* Y3Au3Bi4 (I-43d), Sm on Y's site, in the growth that favours it most: r2SCAN+rVV10 with HSE06 band edges defect formation energy at mid-gap 0.06 eV